[r²SCAN] rhombohedral NaCd₄As₃ (space group R3̄m): interband contribution to ε2 at 0.5 eV = 1.7, interband contribution to ε2 at 0.75 eV = 2.0, interband contribution to ε2 at 1 eV = 3.1, interband contribution to ε2 at 1.25 eV = 4.7, interband contribution to ε2 at 1.5 eV = 8.0, interband contribution to ε2 at 2 eV = 12
[r²SCAN] tetragonal Sr₂Ag₃AuSn₄ (space group P4̄m2): interband contribution to ε2 at 3 eV = 11, interband contribution to ε2 at 5 eV = 5.0
[r²SCAN] hexagonal La₃IrGa₃Si₂ (space group P6̄2m): interband contribution to ε2 at 0.5 eV = 6.5, interband contribution to ε2 at 0.75 eV = 13, interband contribution to ε2 at 1 eV = 16, interband contribution to ε2 at 1.25 eV = 24, interband contribution to ε2 at 1.5 eV = 29, interband contribution to ε2 at 2 eV = 25
[r²SCAN] tetragonal LaMgCu₂Al (space group I4̄m2): interband contribution to ε2 at 3 eV = 9.6, interband contribution to ε2 at 5 eV = 6.0
[r²SCAN] Hf2ZrNbN (space group P4/mmm): interband contribution to ε2 at 3 eV = 16, interband contribution to ε2 at 5 eV = 7.3
[r²SCAN] tetragonal Cu₄As (space group I4/m): interband contribution to ε2 at 0.5 eV = 35, interband contribution to ε2 at 0.75 eV = 60, interband contribution to ε2 at 1 eV = 38, interband contribution to ε2 at 1.25 eV = 31, interband contribution to ε2 at 1.5 eV = 29, interband contribution to ε2 at 2 eV = 20
[r²SCAN] orthorhombic Fe₂RuSi (space group Pmmm): interband contribution to ε2 at 3 eV = 17, interband contribution to ε2 at 5 eV = 7.9
[r²SCAN] cubic ScNiRuGa (space group F4̄3m): interband contribution to ε2 at 0.5 eV = 73, interband contribution to ε2 at 0.75 eV = 65, interband contribution to ε2 at 1 eV = 45, interband contribution to ε2 at 1.25 eV = 30, interband contribution to ε2 at 1.5 eV = 19, interband contribution to ε2 at 2 eV = 14
[r²SCAN] tetragonal Sr₂Ag₄Sn₃Ge (space group P4̄m2): interband contribution to ε2 at 0.5 eV = 67, interband contribution to ε2 at 0.75 eV = 44, interband contribution to ε2 at 1 eV = 28, interband contribution to ε2 at 1.25 eV = 18, interband contribution to ε2 at 1.5 eV = 10, interband contribution to ε2 at 2 eV = 6.2
[r²SCAN] tetragonal ZrPt₇Ge₂ (space group I4/mmm): interband contribution to ε2 at 3 eV = 19, interband contribution to ε2 at 5 eV = 10
[r²SCAN] PrOs2Si2 (space group I4/mmm): interband contribution to ε2 at 0.5 eV = 48, interband contribution to ε2 at 0.75 eV = 29, interband contribution to ε2 at 1 eV = 18, interband contribution to ε2 at 1.25 eV = 13, interband contribution to ε2 at 1.5 eV = 11, interband contribution to ε2 at 2 eV = 9.8
[r²SCAN] monoclinic PdPt₃Zn (space group P2₁/m): interband contribution to ε2 at 0.5 eV = 118, interband contribution to ε2 at 0.75 eV = 73, interband contribution to ε2 at 1 eV = 55, interband contribution to ε2 at 1.25 eV = 43, interband contribution to ε2 at 1.5 eV = 35, interband contribution to ε2 at 2 eV = 22
[r²SCAN] Ho6Zn23 (space group Fm-3m): interband contribution to ε2 at 0.5 eV = 54, interband contribution to ε2 at 0.75 eV = 46, interband contribution to ε2 at 1 eV = 44, interband contribution to ε2 at 1.25 eV = 43, interband contribution to ε2 at 1.5 eV = 40, interband contribution to ε2 at 2 eV = 24
[r²SCAN] orthorhombic Hf₇As₂P₂ (space group Imm2): interband contribution to ε2 at 3 eV = 14, interband contribution to ε2 at 5 eV = 9.4
[r²SCAN] Zn2Al5 (space group C2/c): interband contribution to ε2 at 0.5 eV = 110, interband contribution to ε2 at 0.75 eV = 46, interband contribution to ε2 at 1 eV = 37, interband contribution to ε2 at 1.25 eV = 56, interband contribution to ε2 at 1.5 eV = 71, interband contribution to ε2 at 2 eV = 30
[r²SCAN] rhombohedral Ta₂Nb₅Ni₆ (space group R3̄m): interband contribution to ε2 at 0.5 eV = 136, interband contribution to ε2 at 0.75 eV = 100, interband contribution to ε2 at 1 eV = 59, interband contribution to ε2 at 1.25 eV = 43, interband contribution to ε2 at 1.5 eV = 35, interband contribution to ε2 at 2 eV = 24
[r²SCAN] monoclinic Sr₃Mg₂In₄ (space group C2/m): interband contribution to ε2 at 3 eV = 10, interband contribution to ε2 at 5 eV = 3.7
[r²SCAN] LiRh3 (space group Imm2): interband contribution to ε2 at 0.5 eV = 93, interband contribution to ε2 at 0.75 eV = 76, interband contribution to ε2 at 1 eV = 58, interband contribution to ε2 at 1.25 eV = 54, interband contribution to ε2 at 1.5 eV = 48, interband contribution to ε2 at 2 eV = 34
[r²SCAN] monoclinic Hf₂ZnGe₂ (space group C2/m): interband contribution to ε2 at 0.5 eV = 65, interband contribution to ε2 at 0.75 eV = 46, interband contribution to ε2 at 1 eV = 36, interband contribution to ε2 at 1.25 eV = 33, interband contribution to ε2 at 1.5 eV = 27, interband contribution to ε2 at 2 eV = 22
[r²SCAN] hexagonal BaMg₃Au₂ (space group P6/mmm): interband contribution to ε2 at 3 eV = 4.4, interband contribution to ε2 at 5 eV = 3.6
[r²SCAN] Ba8PdAu4 (space group R-3m): interband contribution to ε2 at 3 eV = 2.3, interband contribution to ε2 at 5 eV = 3.0
[r²SCAN] monoclinic Y₅ZrAs₆ (space group C2/m): interband contribution to ε2 at 0.5 eV = 2.9, interband contribution to ε2 at 0.75 eV = 1.0, interband contribution to ε2 at 1 eV = 2.7, interband contribution to ε2 at 1.25 eV = 6.6, interband contribution to ε2 at 1.5 eV = 6.9, interband contribution to ε2 at 2 eV = 11
[r²SCAN] tetragonal TiRhPtGa (space group I4̄m2): interband contribution to ε2 at 3 eV = 24, interband contribution to ε2 at 5 eV = 8.6
[r²SCAN] hexagonal YbCdPb (space group P6̄2m): interband contribution to ε2 at 0.5 eV = 39, interband contribution to ε2 at 0.75 eV = 35, interband contribution to ε2 at 1 eV = 20, interband contribution to ε2 at 1.25 eV = 19, interband contribution to ε2 at 1.5 eV = 34, interband contribution to ε2 at 2 eV = 32